We ran r2SCAN+U on double perovskite Ca2FeOsO6 in P21/c (at 300 K) and found that its phonon thermal conductivity in the a direction inside one 100 nm grain is 3.9 W/(m K), its b-axis κ$_{ph}$ within one 100 nm crystallite is 3.8 W/(m K) and its c-axis κ$_{ph}$ within one 100 nm crystallite is 4.1 W/(m K).

When AcNF in C2/m is calculated with r2SCAN, the ΔE(VB1–VB2) is 0.17 eV.

We ran r2SCAN on Ca$_2$Pd$_6$Sb in R-3m and found that its density is 8.11 g/cm³, its energy relative to competing phases is -7 meV/atom, its cohesive energy is 4.15 eV atom⁻¹ and its Fermi-level density of states is 0.31 per eV per atom.

We ran PBEsol on SrMg$_6$La$_5$ in Immm and found that its electronic DOS in a window of about ±0.4 eV centered on the Fermi energy is 1.020 states/eV per atom, its arithmetic mean of the Voigt and Reuss shear moduli is 19.99 GPa, its isotropic Young's modulus in the Voigt–Reuss–Hill (VRH) scheme is 50.09 GPa, its ν$_{VRH}$ is 0.253, its longitudinal acoustic velocity (polycrystalline average) is 3.793 km/s and its aggregate shear-wave velocity V$_S$ is 2.181 km/s.

We ran r2SCAN on LiZrNiGa in F-43m and found that its mean Li Bader volume is 3.0 Å3, its mean Zr Bader volume is 15.2 Å3, its mean Ni Bader volume is 18.2 Å3 and its mean Ga Bader volume is 19.6 Å3.

When CuNbO3F in P-1 (element: O, hole: whole) is calculated with r2SCAN, with a whole hole, the first inflection point of the O K-edge with a full core hole is 529.2 eV, the O K-edge first-peak energy with a full core hole is 530.94 eV, the full-core-hole (FCH) O 1s photoabsorption cross section at the lowest-energy peak is 1.143 Mb and the O K-edge XANES main peak position with a full core hole is 530.9 eV.

We ran r2SCAN on NiAuGa in Cmcm and found that its elastic stiffness constant C$_{44}$ is 47.4 GPa, its elastic stiffness constant C$_{55}$ is 66.8 GPa and its elastic stiffness constant C$_{66}$ is 37.9 GPa.

When Co2Ga3 in P-3m1 is calculated with r2SCAN, the Co 3d orbital occupancy per atom is 8.0, the band center ε_3d − E$_F$ of occupied Co states is -1.68 eV, the Ga 4s orbital occupancy per atom is 1.1, the band center ε_4s − E$_F$ of occupied Ga states is -7.00 eV, the Ga 4p orbital occupancy per atom is 2.2 and the band center ε_4p − E$_F$ of occupied Ga states is -3.96 eV.